Computed values

With DFT-LDA, we obtain for RbCd2AsSe [I-4m2] a cell volume of 318.5 Å³ and a number of atoms in the cell of 10.
Calculations on tetragonal Zn<sub>3</sub>BeN<sub>2</sub>O [P4/mmm, no. 123] with HSE06 hybrid DFT yield a unit-cell volume (7 atoms) of 71.25 Å³ and a volume per atom of 10.18 Å³.
With DFT (PBEsol), we obtain for rhombohedral AuCd [R-3m, no. 166] a unit cell volume (hexagonal axes, Z = 3) of 109.8 Å³.
With r2SCAN meta-GGA, we obtain for 4H-zinc sulphide a volume of the conventional unit cell (8 atoms) of 156.6 Å³.
Calculations on tetragonal Ti<sub>4</sub>MoC<sub>4</sub> [I4/m, no. 87] with r²SCAN+SOC yield a unit cell volume of 200.9 Å³ and a number of atoms in the cell of 18.
Calculations on MgTiRhTl [F-43m] with TM yield a cell volume V (Z = 4) of 269.4 Å³.
Calculations on Th2O(PO4)2 [Cmce] with r2SCAN meta-GGA yield a unit cell volume (52 atoms) of 863.7 Å³.
Calculations on cubic Ba<sub>2</sub>AgBi [Fm-3m, no. 225] with r²SCAN+rVV10 yield a volume of the conventional unit cell (16 atoms) of 582.6 Å³.